DFT results

cadmium(0001)–zinc blende-structured silicon carbide (110) interface by r²SCAN+rVV10 with HSE06 band edges → Schottky barrier to the conduction band 0.60 eV
orthorhombic AlRhTa (Imma, no. 74), fixed TaCuAl cell by r2SCAN → frequency of the lowest Γ-point optical mode (negative values denote imaginary frequencies) -54.10 cm^-1
MgRh3Zn4 (P4/mmm) by r2SCAN → magnitude of e²qQ/h at the Zn site 7.23 MHz, highest ν_NQR(Zn) 1.97 MHz
Li3Y3SnS8 (R-3m) by r2SCAN → electric field gradient Vzz at Li 0.03 ×10²¹ V/m², (Vxx − Vyy)/Vzz at the Li site 0.05, magnitude of e²qQ/h at the Li site 0.029 MHz, highest ν_NQR(Li) 0.014 MHz, electric field gradient Vzz at Y 3.08 ×10²¹ V/m², (Vxx − Vyy)/Vzz at the Y site 0.33
cubic CMn3V3 (Fd-3m, no. 227) by r2SCAN → density ρ 6.58 g/cc, cohesive energy of the solid 4.67 eV/atom, density of states at the Fermi level 0.512 per eV per atom
Na3Y3ZrS8 (R-3m) by r2SCAN → energy above the ground-state hull 0.0 meV per atom, cohesive energy of the solid 5.07 eV/atom, density ρ 3.19 g/cc
rhombohedral CSSc2 (R-3m, no. 166) by r²SCAN+rVV10 → density ρ 3.67 g/cc, energy relative to competing phases -64 meV per atom, cohesive energy of the solid 6.39 eV/atom
zircon-type holmium(III) arsenate by HSE06 → E_form -2.51 eV/atom
orthorhombic CuFeGe2Ni (Pmma, no. 51) by r2SCAN → avg. Bader charge (Fe) 0.21 e, avg. Bader charge (Ni) -0.17 e, avg. Bader charge (Cu) 0.05 e, avg. Bader charge (Ge) -0.04 e
Zr8C2N (C2/m) by r2SCAN → N(EF) 0.62 per eV per atom
triclinic O21S6Sb2 (P-1, no. 2), V_O defect, 2i site at (0.38, 0.09, 0.09) by HSE06 → E(0/2+) - E_VBM 1.86 eV, E_CBM - E(0/2+) 4.12 eV
hexagonal AlN2SZr4 (P-6m2, no. 187) by r2SCAN → L* value 78, CIE a* -2, CIE 1976 b* coordinate 1, chroma in the CIE L*a*b* colour space 2